Calculated properties

As measured, PbCuAsS3 (Pmn21) has a band gap of 1.33 eV (295 K). HSE06 hybrid DFT gives seligmannite (PbCuAsS3) (structure relaxed at the r²SCAN level) a calculated energy gap of 1.7 eV.
r2SCAN+rVV10 predicts that Sr7Bi3N2 in Cmmm has an average QTAIM atomic volume of Sr of 20.7 Å3, an average QTAIM atomic volume of Bi of 56.3 Å3 and an average QTAIM atomic volume of N of 20.4 Å3.
r2SCAN + spin-orbit coupling predicts that Ag1 Au1 P3 in #12 (remark: The undoped crystal's own electrons and holes change the coefficient by 10 μV/K or more up to 10¹⁸ per cm³ at 300 K, up to 10¹⁹ at 600 K and up to 10²⁰ at 900 K, and the second set's often at heavier doping and lower temperature too. Those values, of which some even have their sign reversed, hang on the gap, and on giving electrons and holes the same relaxation time. r2SCAN usually makes a gap too narrow. HSE06 gives these bands a gap of 0.56 eV) has an intrinsic σ/τ along the most conductive axis at 300 K of 0.072 ×10¹⁸ per Ω m s, an intrinsic σ/τ along the most conductive axis at 600 K of 1.1 ×10¹⁸ per Ω m s, an intrinsic σ/τ along the most conductive axis at 900 K of 3.3 ×10¹⁸ per Ω m s, a σ2/τ (undoped, 300 K) of 0.026 ×10¹⁸ per Ω m s, a σ2/τ (undoped, 600 K) of 0.40 ×10¹⁸ per Ω m s and a σ2/τ (undoped, 900 K) of 1.3 ×10¹⁸ per Ω m s.
GGA-PBEsol predicts that Ga1 In3 Sb4 in #38 (remark: without LO-TO splitting) has an ω_max(Γ) of 193 1/cm.
r2SCAN meta-GGA predicts that Rh2InSn2 in Pmmn has a Re(ε) at 633 nm of 0.66 and an absorptive part ε2 of the complex permittivity for 633 nm light of 16.
r2SCAN meta-GGA gives half-Heusler NbIrGe (remark: signs depend on the cell's orientation) an electronic contribution to the electro-optic coefficient r41 of -0.93 pm/V.
DFT-LDA predicts that V2W3C2N3 in P-6m2 has a heat of formation of -0.7 eV/atom.
GGA-PBEsol predicts that Ga1 Ge3 Ru4 in #146 has an average DOS within approximately ±0.2 eV of the Fermi level of 0.538 states/eV per atom.